DFT results

crystal; space group; theory; incompressibility [GPa]
ZnSO₄; F4̄3m; DFT (r2SCAN); 79
Sr3TiTa4O15; Pc; DFT (r2SCAN); 149
SrNbO₃; P4/mbm; DFT (r2SCAN); 179
La3Mg2; I4/mmm; DFT (r2SCAN); 30